Simulation summary

Q: What does r2SCAN give for Mg2BC (R3m)?
A: The cell volume (hexagonal axes) is 138.0 Å³ and the number of formula units Z is 3.

Q: What does MACE-MPA-0 (machine-learned potential) give for SrMgAgZn (R3m)?
A: The volume of the unit cell (hexagonal axes, Z = 3) is 319.1 Å³.

Q: What does EAM (force field) give for Co3 Fe3 Ni3 Pd2 Pt1 (Pm, no. 6)?
A: The unit cell volume (12 atoms) is 145.2 Å³.

Q: What does optB86b-vdW give for As2 Hg1 O3 (P6/mmm, no. 191)?
A: The volume of the unit cell is 276.0 Å³ and the number of atoms in the cell is 12.

Q: What does PBE+D3 give for alpha-SnO?
A: The volume of the conventional unit cell (Z = 2) is 70.08 Å³.

Task: estimate the r2SCAN result for Ba6 Hf5 O18 Ti1 (C2/m, no. 12).
Answer: unit cell volume (60 atoms) 855.6 Å³

Q: What does r2SCAN give for In3SnO6 (Cmc21)?
A: The unit cell volume (40 atoms) is 514.8 Å³.

Task: estimate the HSE12 result for Cd1 Cl6 Cs2 Ge1 (Fm-3m, no. 225).
Answer: volume of the unit cell (40 atoms) 1187 Å³ and volume per atom 29.68 Å³

Task: estimate the r2SCAN result for Ni3 W1 (I4/mmm, no. 139).
Answer: unit cell volume 92.70 Å³ and number of formula units Z 2

Q: What does PET-OMat-S (machine-learned potential) give for Al2 Hf5 N3 (R-3m, no. 166)?
A: The unit cell volume (hexagonal axes) is 450.1 Å³ and the number of formula units Z is 3.

Task: estimate the PET-OMat-S (machine-learned potential) result for Re1 Ti2 V9 (Cmmm, no. 65).
Answer: unit cell volume 338.0 Å³, number of formula units Z 2 and volume per atom 14.08 Å³

Task: estimate the PBE+D3(BJ) result for S (Pm-3m, no. 221).
Answer: cell volume 16.46 Å³, number of atoms in the cell 1 and volume per atom 16.46 Å³

Q: What does r2SCAN give for Mn1 N1 (Cccm, no. 66)?
A: The volume of the unit cell (8 atoms) is 86.32 Å³.

Task: estimate the r2SCAN result for B2 Cu1 O6 Yb2 (C2/m, no. 12).
Answer: volume of the conventional unit cell (Z = 2) 235.8 Å³

Q: What does r²SCAN+rVV10 give for As2 La3 N3 O8 (P1, no. 1)?
A: The conventional cell volume (16 atoms) is 232.0 Å³.

Task: estimate the r²SCAN+rVV10 result for Br3 Lu1 (R-3, no. 148).
Answer: cell volume (hexagonal axes) 778.8 Å³ and number of atoms in the cell 24

Task: estimate the PBE+D3(BJ) result for Se1 Te1 W1 (Pm, no. 6).
Answer: unit cell volume (Z = 4) 275.0 Å³

Q: What does r2SCAN give for KLiOs2O6 (P63/mmc)?
A: The unit-cell volume is 261.6 Å³ and the number of atoms in the cell is 20.

Task: estimate the r2SCAN result for Mg1 Te2 Zn1 (Fdd2, no. 43).
Answer: unit-cell volume 995.0 Å³ and number of atoms in the cell 32

Q: What does HSE06 give for Mo9 Nb1 W2 (Immm, no. 71)?
A: The volume of the conventional unit cell (24 atoms) is 375.6 Å³ and the volume per atom is 15.65 Å³.

Q: What does r²SCAN+rVV10 give for CrB-type ScSi (Cmcm)?
A: The unit cell volume (8 atoms) is 143.8 Å³.

Task: estimate the r2SCAN result for Bi2 Ir3 S1 Se1 (R3m, no. 160).
Answer: cell volume V (hexagonal axes, 21 atoms) 427.4 Å³ and volume per atom 20.35 Å³

Q: What does r2SCAN give for Ag1 Au1 Li2 P4 (P1, no. 1)?
A: The unit-cell volume is 144.1 Å³, the number of atoms in the cell is 8 and the volume per atom is 18.01 Å³.

Task: estimate the HSE06 result for I3 K1 O13 V2 (Ima2, no. 46).
Answer: volume of the unit cell 1181 Å³ and number of formula units Z 4

Task: estimate the r2SCAN result for Ag1 F6 Tl1 V1 (F-43m, no. 216).
Answer: conventional cell volume 616.3 Å³ and number of formula units Z 4

Q: What does PET-OMat-S (machine-learned potential) give for Al3 Hf3 Pd1 Rh2 (P-62m, no. 189)?
A: The unit cell volume (9 atoms) is 154.7 Å³.

Q: What does r2SCAN give for P1 Rh1 Zr1 (Pnma, no. 62)?
A: The cell volume (12 atoms) is 183.4 Å³.

Q: What does MACE-MPA-0 (machine-learned potential) give for CaCu2O2 (I41/amd)?
A: The volume of the conventional unit cell (20 atoms) is 271.8 Å³ and the volume per atom is 13.59 Å³.

Q: What does r²SCAN+rVV10 give for In3 Lu1 O8 Sr2 (R-3m, no. 166)?
A: The unit cell volume (hexagonal axes) is 639.7 Å³ and the number of formula units Z is 3.

Q: What does LDA give for Ru1 Ta2 (I4/mmm, no. 139)?
A: The volume of the unit cell (6 atoms) is 94.96 Å³.

Q: What does PBEsol give for Au1 Zn5 (P-62m, no. 189)?
A: The unit cell volume (6 atoms) is 85.95 Å³ and the volume per atom is 14.33 Å³.

Task: estimate the r2SCAN result for Gd2S3-type Y2O3 (Pnma, no. 62).
Answer: unit cell volume (20 atoms) 256.0 Å³